Computed values

1. CuAs2O6 in C2/c, #15: r2SCAN+U unit cell volume (36 atoms) 357.8 Å³, volume per atom 9.940 Å³
2. CoAl3 in P4/mmm, #123: PET-OMat-S (machine-learned potential) volume of the unit cell 56.91 Å³, number of formula units Z 1
3. HfGeO4 in Cmmm: PBE+U volume of the unit cell 135.9 Å³, number of atoms in the cell 12
4. Ca2AlNbO6 in Fm-3m: r2SCAN cell volume (40 atoms) 450.8 Å³
5. SrBi2O6 in P-31m: r2SCAN+rVV10 cell volume V (9 atoms) 142.0 Å³
6. LuSc3In2N6 in P3m1, #156: SOGGA volume of the conventional unit cell (12 atoms) 142.8 Å³, volume per atom 11.90 Å³
7. Na2ScRuO6 in Fm-3m, #225: LDA conventional cell volume 464.7 Å³, number of atoms in the cell 40, volume per atom 11.62 Å³
8. orthorhombic cupric telluride: vdW-DF3-opt2 volume of the unit cell 89.92 Å³, number of atoms in the cell 4